Calculated properties

At the DD-RSH-CAM with spin-orbit coupling level, SrZnAsF [P4/nmm, no. 129] shows a calculated minimum direct energy gap less the fundamental gap with the dielectric-dependent range-separated hybrid DD-RSH-CAM of 0.00 eV.
According to DD-RSH-CAM with spin-orbit coupling, alpha-zinc pyrovanadate has a calculated minimum direct energy gap less the fundamental gap with the dielectric-dependent range-separated hybrid DD-RSH-CAM of 0.11 eV.
At the DD-RSH-CAM with spin-orbit coupling level, Rb2NaSbSe4 [I-42m, no. 121] shows a calculated minimum direct energy gap less the fundamental gap with the dielectric-dependent range-separated hybrid DD-RSH-CAM of 0.00 eV.